Simulation summary

Q: What does r²SCAN give for Sc5In4 (P63/mcm)?
A: The unit cell volume (18 atoms) is 414.4 Å³ and the volume per atom is 23.02 Å³.

Task: estimate the HSE result for ZnCd5Se6 (C2).
Answer: unit cell volume 595.6 Å³ and number of atoms in the cell 24

Q: What does r²SCAN+rVV10 give for rhombohedral DyLiS2 (R-3m, #166)?
A: The unit cell volume (hexagonal axes, 24 atoms) is 485.8 Å³.

Task: estimate the PET-OMAD-S (machine-learned potential) result for SrPtGa2Si (I4mm).
Answer: unit cell volume 194.4 Å³ and number of formula units Z 2

Task: estimate the HSE06+D3 result for Sc2TeSe2 (Immm).
Answer: unit cell volume 251.8 Å³ and number of formula units Z 2

Task: estimate the r²SCAN result for tetragonal Co2ThPrC2 (P-4m2, #115).
Answer: unit cell volume (6 atoms) 101.2 Å³

Q: What does GGA-PBEsol give for monoclinic AlGaB2N4 (Cm, #8)?
A: The unit cell volume is 130.5 Å³, the number of atoms in the cell is 16 and the volume per atom is 8.157 Å³.

Task: estimate the HSE result for Ni6Ga4AlIn (I4/mmm).
Answer: unit cell volume 300.3 Å³ and number of atoms in the cell 24

Q: What does GGA-PBE give for chalcopyrite AlAgSe2 (I-42d, #122)?
A: The unit cell volume (Z = 4) is 407.5 Å³.

Task: estimate the GGA-PBE result for rhombohedral SnSc2BaO6 (R32, #155).
Answer: unit cell volume (hexagonal axes) 415.9 Å³ and number of atoms in the cell 30

Task: estimate the GGA-PBEsol result for rhombohedral PbPt4Ge6P6 (R-3, #148).
Answer: unit cell volume (hexagonal axes, Z = 6) 1769 Å³

Task: estimate the r²SCAN result for orthorhombic AuLaS2 (Pnnm, #58).
Answer: unit cell volume (8 atoms) 206.0 Å³ and volume per atom 25.75 Å³

Q: What does GGA-PBEsol give for tetragonal Pb2Co2Y (I4/mmm, #139)?
A: The unit cell volume is 203.4 Å³ and the number of atoms in the cell is 10.

Q: What does Stillinger-Weber (force field) give for tetragonal ZnCd4S5 (I-4, #82)?
A: The unit cell volume is 475.5 Å³ and the number of formula units Z is 2.

Q: What does GGA-PBE give for CrSi2-type Al2W (P6222, #180)?
A: The unit cell volume is 139.3 Å³, the number of atoms in the cell is 9 and the volume per atom is 15.48 Å³.

Task: estimate the GGA-PBEsol result for trigonal Zn2BeCaS4 (P3m1, #156).
Answer: unit cell volume 161.4 Å³ and number of formula units Z 1

Q: What does rev-vdW-DF2 give for rhombohedral Nb2CSe2 (R-3m, #166)?
A: The unit cell volume (hexagonal axes) is 261.0 Å³ and the number of formula units Z is 3.

Q: What does HSEsol give for Na2TeBr6 (P-31m)?
A: The unit cell volume (Z = 1) is 276.3 Å³.

Task: estimate the GGA-PBEsol result for Au3Cu2Sn (R32).
Answer: unit cell volume (hexagonal axes) 320.2 Å³ and number of atoms in the cell 18

Q: What does MACE-MPA-0 (machine-learned potential) give for monoclinic Ge2Sb2Te5 (Cm, #8)?
A: The unit cell volume is 584.6 Å³, the number of formula units Z is 2 and the volume per atom is 32.48 Å³.

Task: estimate the r²SCAN result for orthorhombic CdGeAs2 (Aem2, #39).
Answer: unit cell volume (Z = 8) 816.5 Å³

Task: estimate the r²SCAN result for Fe3Co3Si2 (P-4m2).
Answer: unit cell volume 86.80 Å³ and number of formula units Z 1

Q: What does DFT-LDA give for tetragonal InN (P42/mnm, #136)?
A: The unit cell volume (Z = 4) is 125.4 Å³.

Task: estimate the r²SCAN result for MgCd2ZnSe4 (P1).
Answer: unit cell volume 425.5 Å³ and number of formula units Z 2